DFT results

r2SCAN meta-GGA gives a self-localized electron in orthorhombic PtSeSn in #29 (remark: no self-trapped carrier was found) a trapping energy of 0.00 eV.